We ran r²SCAN on CaCu2InS4 [I-42m] and found that its cell volume is 318.6 Å³ and its number of atoms in the cell is 16.
When K2PdAs2 [Cmcm] is calculated with r²SCAN+rVV10, the unit cell volume is 548.4 Å³ and the number of formula units Z is 4.
We ran PET-OMat-S (machine-learned potential) on Nb4NiPt3Si8 [I-42m] and found that its volume of the unit cell (Z = 2) is 486.5 Å³.
When ordered Ru2NiAl0.5In2.5 [I4/mmm] is calculated with r²SCAN, the conventional cell volume (24 atoms) is 372.4 Å³ and the volume per atom is 15.51 Å³.